Calculated properties

* antifluorite dimagnesium silicide: revPBE+D3(BJ) volume of the conventional unit cell 240.9 Å³, number of formula units Z 4, volume per atom 20.08 Å³
* Ti3CrIr2 (space group Cmmm): r2SCAN volume of the conventional unit cell (Z = 2) 172.2 Å³